DFT results

At the r2SCAN+rVV10 level, MnPd3Te8 in C2/m shows a Mn 3d PDOS at E_F (states/eV/Mn atom) of 0.42, a Pd 4d PDOS at E_F (states/eV/Pd atom) of 0.32, a Te 5s PDOS at E_F (states/eV/Te atom) of 0.030 and a Te 5p PDOS at E_F (states/eV/Te atom) of 0.49.
At the DFT-r2SCAN level, CaMoNiP2 in I-4m2 shows a Ca 3d PDOS at E_F (states/eV/Ca atom) of 0.23, a Mo 4d PDOS at E_F (states/eV/Mo atom) of 0.99, a Ni 3d PDOS at E_F (states/eV/Ni atom) of 0.28 and a P 3p PDOS at E_F (states/eV/P atom) of 0.17.
At the DFT-r2SCAN level, LiPt2CdH in P4/mmm shows a Pt 5d PDOS at E_F (states/eV/Pt atom) of 0.21, a Cd 4d PDOS at E_F (states/eV/Cd atom) of 0.009 and a H 1s PDOS at E_F (states/eV/H atom) of 0.049.
At the DFT-r2SCAN level, TiGa2Al in I4/mmm shows a Ti 3d PDOS at E_F (states/eV/Ti atom) of 1.00, a Ga 4s PDOS at E_F (states/eV/Ga atom) of 0.011, a Ga 4p PDOS at E_F (states/eV/Ga atom) of 0.13 and an Al 3p PDOS at E_F (states/eV/Al atom) of 0.089.
At the DFT-r2SCAN level, Sc3RhIn2 in Cmmm shows a Sc 3d PDOS at E_F (states/eV/Sc atom) of 0.67, a Rh 4d PDOS at E_F (states/eV/Rh atom) of 0.50, an In 5s PDOS at E_F (states/eV/In atom) of 0.029 and an In 5p PDOS at E_F (states/eV/In atom) of 0.31.
According to DFT-r2SCAN, NaIrIn3 in Cmmm has an Ir 5d PDOS at E_F (states/eV/Ir atom) of 0.50, an In 5s PDOS at E_F (states/eV/In atom) of 0.047 and an In 5p PDOS at E_F (states/eV/In atom) of 0.36.
At the DFT-r2SCAN level, BaPdPtSn2 in I-4m2 shows a Ba 5d PDOS at E_F (states/eV/Ba atom) of 0.60, a Pd 4d PDOS at E_F (states/eV/Pd atom) of 0.31, a Pt 5d PDOS at E_F (states/eV/Pt atom) of 0.39, a Sn 5s PDOS at E_F (states/eV/Sn atom) of 0.064 and a Sn 5p PDOS at E_F (states/eV/Sn atom) of 0.61.
At the DFT-r2SCAN level, NaSrB12 in Fm-3m shows a Sr 4d PDOS at E_F (states/eV/Sr atom) of 0.033 and a B 2p PDOS at E_F (states/eV/B atom) of 0.12.